DFT results

formula	symmetry	case	functional	remark	result
Sn2Ag4Mg3	C2/m	-	DFT-r2SCAN	-	mean net atomic charge of Mg from Bader analysis 1.52 e; mean net atomic charge of Ag from Bader analysis -0.90 e; mean net atomic charge of Sn from Bader analysis -0.48 e
SnZn2La3	P-3m1	-	DFT-r2SCAN	-	ρ × λ (worst axis) 33.0 ×10⁻¹⁶ Ω m²
Au4In2SnBi	Fmmm	-	DFT-r2SCAN	-	first-neighbor distance r(Au–Sn) 2.78 angstrom; first-neighbor distance r(Au–Bi) 2.87 angstrom; first-neighbor distance r(Au–In) 2.87 angstrom
tin selenohypodiphosphate (Sn2P2Se6)	P2_1/c	conduction electrons	HSE06 with spin–orbit coupling	-	thermopower at 900 K for a doping level of 1e+18 cm⁻³ -623 uV/K; thermopower at 900 K for a doping level of 1e+19 cm⁻³ -425 uV/K; thermopower at 900 K for a doping level of 1e+20 cm⁻³ -228 uV/K; thermopower at 900 K for a doping level of 1e+21 cm⁻³ -63 uV/K
CsVAs2O7	C2	-	DFT-PBEsol	-	maximum atom-resolved spin moment 1.754 μB
Sr2AlNbO6	P4/mmm	P4/mmm order with 33% unlike pairs	GAM	-	energy relative to the Fm-3m ordering 48.52 meV atom⁻¹
Cu11Ir	C2/m	-	BLYP	-	V/N 13 Å³/atom
CsAu2F3	Immm	on the lattice of CsAg2F3	PET-MAD-S 1.6 (machine-learned potential)	-	lowest Γ-point phonon frequency excluding acoustic modes (imaginary reported as negative) -74.27 cm^-1
Al3CuSe5	P1	at T = 600 K	DFT-r2SCAN	-	upper cut-off frequency enclosing 50% of the integrated spectral thermal conductivity κ(ω) 31 cm^-1; upper cut-off frequency enclosing 90% of the integrated spectral thermal conductivity κ(ω) 59 cm^-1
W6PCl17	C2	at T = 300 K	r²SCAN+U+rVV10	-	median speed of the phonons responsible for heat conduction along the hardest heat-flow direction 0.90 km s⁻¹; median heat-carrier lifetime in the least thermally conductive direction 21 ps
olivine-type Mg2GeSe4	-	germanium antisite on the magnesium site, Wyckoff site 4a, x = 0, y = 0, z = 0	r²SCAN with HSE06 band edges	further charges may be stable	ZPL of the conduction-band-to-defect transition (initial charge state +1) 1.56 eV; relaxation energy E_rel (electron capture, initial charge +1) 0.33 eV; average phonon energy ⟨ħω⟩ for electron trapping at a defect of charge +1 24 meV; lower bound on the electron–phonon coupling strength (Huang–Rhys S) for electron capture at defect charge +1 14.0; classical energy barrier to non-radiative electron capture by the defect in charge state +1 1.12 eV; luminescence band maximum for radiative capture of an electron by the defect with charge +1 1.23 eV
BeNa2B2O5	C2/c	beryllium antisite on the boron site, growth conditions giving the lowest defect formation energy	r²SCAN with HSE06 band edges	further charges may be stable	midgap formation energy 0.83 eV
Zn4Ge4Te3Se	P3m1	-	MACE-MPA-0 (machine-learned potential)	-	Hill-averaged shear modulus GH 16.59 GPa; isotropic Young's modulus in the Voigt–Reuss–Hill (VRH) scheme 42.91 GPa; elastic modulus C11 59.44 GPa; elastic modulus C12 18.44 GPa; elastic modulus C13 27.39 GPa; elastic modulus C33 46.14 GPa
C14H13NO6Zn	P-1	-	r²SCAN+rVV10	-	energy above the convex hull 145 meV atom⁻¹; atomization energy per atom 5.08 eV atom⁻¹; ρ 1.82 g/cm³
AlV3Ta2	R-3m	-	DFT-r2SCAN	-	minimum V–V interatomic distance 2.45 angstrom; first-neighbor distance r(V–Al) 2.59 angstrom; first-neighbor distance r(Ta–Al) 2.88 angstrom
ZrCeF7	P2_1	-	r²SCAN+U shifted to the HSE06 gap	-	threshold energy for direct absorption of 1 per micrometer 5.11 eV; calculated absorption threshold measured from the band-gap energy 0.66 eV; threshold energy for direct absorption of 10 per micrometer 9.66 eV; linear absorption coefficient (direct transitions, 589 nm) 0.00 per μm; limiting efficiency of a 0.5-micrometre-thick solar cell based on the direct absorption spectrum 0.0 %